{"compound": "ZnCu2Ca2O2S2", "space_group": "#139", "method": "DFT-PBEsol", "directional harmonic mean hole mass ⟨1/m_h*⟩⁻¹ [m₀]": 0.693}
{"compound": "In8NP7", "space_group": "P-4m2", "method": "r2SCAN+D4", "directional harmonic mean hole mass ⟨1/m_h*⟩⁻¹ [m₀]": 0.118}
{"compound": "SnGaAl3As2Se", "space_group": "#8", "method": "optB86b-vdW", "directional harmonic mean hole mass ⟨1/m_h*⟩⁻¹ [m₀]": 0.461}
{"compound": "SnGe3Se3Te", "space_group": "#6", "system": "(001) in-plane biaxial strain of -1.2%", "method": "DFT (LDA)", "directional harmonic mean hole mass ⟨1/m_h*⟩⁻¹ [m₀]": 0.328}
{"compound": "BaSeCl", "space_group": "Immm", "method": "HLE16", "directional harmonic mean hole mass ⟨1/m_h*⟩⁻¹ [m₀]": 2.631}
{"compound": "Sn2SrTe3", "space_group": "#164", "method": "TM", "directional harmonic mean hole mass ⟨1/m_h*⟩⁻¹ [m₀]": 0.178}
{"compound": "Bi3SbS6", "space_group": "Cmc21", "method": "r2SCAN+D3(BJ)", "directional harmonic mean hole mass ⟨1/m_h*⟩⁻¹ [m₀]": 1.300}
{"compound": "AuLiH2", "space_group": "#166", "method": "r2SCAN+D3(BJ)", "directional harmonic mean hole mass ⟨1/m_h*⟩⁻¹ [m₀]": 0.146}
{"compound": "AgBO2", "space_group": "#12", "method": "DFT-PBEsol", "directional harmonic mean hole mass ⟨1/m_h*⟩⁻¹ [m₀]": 1.954}
{"compound": "BiCaNa", "space_group": "#216", "method": "DFT-PBEsol", "directional harmonic mean hole mass ⟨1/m_h*⟩⁻¹ [m₀]": 1.591, "arithmetic mean of the Voigt and Reuss shear moduli [GPa]": 15.50, "polycrystalline Young's modulus (Hill) [GPa]": 38.81, "elastic constant C11 [GPa]": 46.82, "elastic constant C12 [GPa]": 15.72}
{"compound": "GaAl5N5As", "space_group": "#1", "system": "(001) in-plane biaxial strain of +2.4%", "method": "DFT-HSE06", "remark": "doubtful", "directional harmonic mean hole mass ⟨1/m_h*⟩⁻¹ [m₀]": 0.708}
{"compound": "HgCd3S3Te", "space_group": "#7", "method": "HISS", "directional harmonic mean hole mass ⟨1/m_h*⟩⁻¹ [m₀]": 0.394, "alloy formation enthalpy from the Pmn21 parent compounds Hg4S3Te and Cd4S3Te [meV per atom]": 0.646}
{"compound": "MgGeO3", "space_group": "P21/m", "system": "+3% uniaxial strain along [010], other dimensions held", "method": "rev-vdW-DF2", "directional harmonic mean hole mass ⟨1/m_h*⟩⁻¹ [m₀]": 3.944, "strain energy per atom [meV per atom]": 8.736, "uniaxial stress (tension positive) [GPa]": 7.803}
{"compound": "NH4At", "space_group": "#44", "method": "N12", "directional harmonic mean hole mass ⟨1/m_h*⟩⁻¹ [m₀]": 1.212, "arithmetic mean of the Voigt and Reuss shear moduli [GPa]": 2.72, "polycrystalline Young's modulus (Hill) [GPa]": 6.91, "Hill-averaged Poisson ratio": 0.269, "polycrystalline P-wave velocity [km/s]": 1.573}
{"compound": "CuBSSe", "space_group": "#9", "method": "mBJ", "directional harmonic mean hole mass ⟨1/m_h*⟩⁻¹ [m₀]": 0.632, "median optical transition energy E_med [eV]": 6.080}
{"compound": "C2BiO3", "space_group": "#12", "method": "rVV10", "directional harmonic mean hole mass ⟨1/m_h*⟩⁻¹ [m₀]": 0.683, "arithmetic mean of the Voigt and Reuss shear moduli [GPa]": 19.03, "polycrystalline Young's modulus (Hill) [GPa]": 50.06, "Hill-averaged Poisson ratio": 0.315}